{"compound": "cubic EuKCs2Cl6", "space_group": "Fm-3m, #225", "method": "r2SCAN+rVV10", "heat of formation [eV per atom]": -2.37}
{"compound": "monoclinic CoY6Te5", "space_group": "C2/m, #12", "method": "r2SCAN+rVV10", "magnitude of the Co spin magnetic moment with spin-orbit coupling [μ_B]": 0.62}
{"compound": "Ti(0001) on top of cubic ZrO2(110)", "method": "r2SCAN+rVV10", "shortest nearest-neighbour distance across the interface [Å]": 1.98, "interfacial dipole energy [eV]": 2.74}
{"compound": "a-Al2O3/InGaAs2(001) gate stack", "method": "r2SCAN with hybrid band edges", "remark": "a learned potential made the glass; this method failed its lab check", "valence band offset (hole barrier) [eV]": 3.65, "internal photoemission barrier [eV]": 3.47}